Calculated properties

DFT (r2SCAN) gives CaMoO4 [I41/amd, No. 141] a conduction-band effective mass parallel to the ab plane of 1.3 m₀ and an electron m* (∥ c) of 1.1 m₀.
HSE06+D3 gives Cu4Ge2HI4Br [P3m1] a cell volume per atom of 24.4 Å³/atom.